First-principles data

Q: What does r2SCAN meta-GGA give for Sr2TaO4 (space group I4/mmm) (remark: metallic, and in good metals electrons carry most of the heat)?
A: The B/G is 2.18, the longitudinal wave velocity is 5.85 km/s, the transverse speed of sound is 3.12 km/s, the mean sound velocity v<sub>m</sub> is 3.49 km/s, the Debye temperature is 425 K and the lower limit of lattice thermal conductivity is 1.1 W/(m K).

Q: What does r2SCAN meta-GGA give for Y4SiPSe2 (space group P2/m) (remark: metallic, and in good metals electrons carry most of the heat)?
A: The B/G is 1.47, the longitudinal wave velocity is 5.53 km/s, the transverse speed of sound is 3.30 km/s, the mean sound velocity v<sub>m</sub> is 3.65 km/s, the Debye temperature is 376 K and the lower limit of lattice thermal conductivity is 0.81 W/(m K).